| formula | space group | functional | unit cell volume (10 atoms) [Å³] | volume per atom [Å³] |
|---|---|---|---|---|
| Y2PdMn3Ga4 | P-4m2 | hybrid DFT (HSE06) | 193.1 | 19.31 |